Calculated properties

According to r2SCAN, La3Gd5O12 (space group I212121) (at 600 K) has a lattice thermal conductivity within one 100 nm grain (a) of 2.5 W/(m K), a lattice thermal conductivity within one 100 nm grain (b) of 2.4 W/(m K) and a lattice thermal conductivity within one 100 nm grain (c) of 2.5 W/(m K).

According to HSE06 + SOC, the MgS1−xSex (x = 0.5)/GaAs interface, pseudomorphic on GaAs(110) (remark: this method failed a lab check: barrier for electrons) has an electron barrier from the first layer into the second of -0.477 eV.

At the r²SCAN+U+rVV10 level, BaMnBr4 (space group No. 141) shows a nearest neighbours (Mn–Br) of 2.50 Å and a nearest neighbours (Ba–Br) of 3.25 Å.

At the r²SCAN+U level, CoGeRuO6 (space group No. 163) shows a states at the Fermi level per eV per atom of its element (Co 3d) of 0.48, a states at the Fermi level per eV per atom of its element (Ge 4s) of 0.008, a states at the Fermi level per eV per atom of its element (Ge 4p) of 0.017, a states at the Fermi level per eV per atom of its element (Ru 4d) of 0.81 and a states at the Fermi level per eV per atom of its element (O 2p) of 0.30.

According to r²SCAN+rVV10 shifted to the HSE06 gap, KTlOsCl6 (space group No. 5) has a calculated onset above band gap of 0.01 eV, an onset of direct absorption at 10 per μm of 3.23 eV, a direct absorption at 589 nm of 3.0 per μm and an efficiency of an ideal solar cell 0.5 μm thick by direct absorption of 24.4 %.

According to r²SCAN+rVV10 shifted to the HSE06 gap, Cs6H5I (space group C2/m) has a refractive index at long wavelengths of 1.70, an electronic permittivity of 2.87, a refractive index at 589 nm of 1.75, a birefringence at long wavelengths of 0.004, a birefringence at 589 nm of 0.006 and a Abbe number of 18.

According to r2SCAN, Zr6RuIn2 (space group No. 189) has a net moment of 0.06 μB per atom.

At the r2SCAN level, the Ga 2p core level of GaAl3Sb4 (space group P-43m) (reference: gallium, in space group 64) shows a binding energy from the valence band top of 1116.64 eV, a binding energy shift of 0.24 eV, an initial state part of the shift of -0.22 eV and a screening part of the shift of 0.46 eV.